We ran r²SCAN+rVV10 on rock-salt LaBi(100) on top of vacancy-ordered double perovskite Cs2ZrCl6(100) and found that its shortest distance across is 3.22 Å and its interface dipole is 1.04 eV.
We ran r²SCAN+rVV10 on marcasite-type CuSe2(010) on top of tetragonal Cu2ZnGeSe4(103) and found that its shortest distance across is 2.34 Å and its interface dipole is 0.224 eV.
We ran r²SCAN+rVV10 on tetragonal MnPd(001) on top of cubic PbTiO3(100) and found that its shortest distance across is 1.96 Å and its interface dipole is 0.745 eV.
We ran r²SCAN+rVV10 on hexagonal NdGa2(10-12) on top of tetragonal CdZnTe2(100) [zincblende (110)] and found that its shortest distance across is 2.63 Å and its interface dipole is -1.22 eV.
When monoclinic SrBi2O4(100) on top of cubic C(110) is calculated with r²SCAN+rVV10, the shortest distance across is 1.42 Å.
We ran r²SCAN+rVV10 on rhombohedral Bi3Se4(0001) on top of PbFCl-type BaHBr(001) and found that its shortest distance across is 3.44 Å and its interface dipole is -0.278 eV.
When orthorhombic Nb3B4(001) on top of antifluorite Li2O(111) is calculated with r²SCAN+rVV10, the shortest distance across is 2.36 Å and the interface dipole is 3.33 eV.
We ran r²SCAN+rVV10 on cubic SiC2N4(111) on top of trigonal BaMg2Bi2(0001) and found that its shortest distance across is 1.97 Å.
When bcc Ta(110) on top of tetragonal LuVO4(110) is calculated with r²SCAN+rVV10, the shortest distance across is 1.97 Å and the interface dipole is -0.06 eV.
We ran r²SCAN+rVV10 on cubic CoSi(110) on top of cubic Dy2O3(110) and found that its shortest distance across is 1.68 Å and its interface dipole is 2.87 eV.
When α-Ga(100) on top of cubic C(111), coincidence cell 2 is calculated with r²SCAN+rVV10, the shortest distance across is 2.10 Å.
We ran r²SCAN+rVV10 on NaTl-type LiGa(100) on top of hexagonal AlN(10-10) and found that its shortest distance across is 1.91 Å and its interface dipole is -0.17 eV.